We ran r2SCAN+U+rVV10 on KMnHCl2 [P4/mmm, tetragonal] and found that its unit cell volume is 101.4 Å³ and its number of formula units Z is 1.
We ran rev-vdW-DF2 on Sr2HgBr6 [R-3, rhombohedral] and found that its unit cell volume (hexagonal axes) is 917.2 Å³ and its number of atoms in the cell is 27.
We ran MACE-MPA-0 (machine-learned potential) on NiCu2 [Immm, orthorhombic] and found that its unit cell volume (6 atoms) is 69.55 Å³ and its volume per atom is 11.59 Å³.
When HfZr2Se6 [P-3m1, trigonal] is calculated with MACE-MPA-0 (machine-learned potential) (remark: doubtful: it relaxed to a cell whose proportions differ from the given one's by over 8%), the unit cell volume is 212.5 Å³ and the number of formula units Z is 1.
When PbCrO(BO3) [Pnma, orthorhombic] is calculated with r²SCAN, the unit cell volume (28 atoms) is 341.0 Å³.
We ran SevenNet-0 (machine-learned potential) on MgO [Pm-3n] and found that its unit cell volume is 180.0 Å³ and its number of atoms in the cell is 12.
When digallium pentatelluride [Cmc21, orthorhombic] is calculated with r2SCAN+rVV10, the unit cell volume is 908.7 Å³, the number of formula units Z is 4 and the volume per atom is 32.45 Å³.
When HfMnIr2 [Fm-3m, cubic] is calculated with r²SCAN, the unit cell volume (16 atoms) is 253.8 Å³.
We ran r²SCAN on NdInOSe2 [P4/nmm, tetragonal] and found that its unit cell volume (Z = 2) is 222.0 Å³ and its volume per atom is 22.20 Å³.
We ran PBEsol on Ba2Ir3Pt [R-3m, rhombohedral] and found that its unit cell volume (hexagonal axes, Z = 3) is 359.2 Å³.
We ran PBEsol on tetragonal Ru2Sn3 and found that its unit cell volume is 375.6 Å³, its number of atoms in the cell is 20 and its volume per atom is 18.78 Å³.
We ran Stillinger-Weber (force field) on CdHgSeTe [P3m1, trigonal] and found that its unit cell volume is 123.6 Å³ and its number of atoms in the cell is 4.